Computed values

r2SCAN+rVV10 run on silicon-arsenic-antimony-selenium glass (19 at.% Si, 9 at.% As, 7 at.% Sb and 65 at.% Se) (remark: a learned potential made the glass) finished: volumetric mass density = 3.869 g cm⁻³, E-modulus = 12.220 GPa, mean coordination number ⟨r⟩ = 2.550, mean bond length = 2.377 angstrom, ΔEf = -0.279 eV atom⁻¹
r2SCAN meta-GGA run on tetragonal RbCaSb [P4/nmm, tetragonal] finished: ρ_calc = 3.33 g cm⁻³, decomposition energy (negative if stable) = -97 meV per atom, atomization energy per atom = 2.79 eV atom⁻¹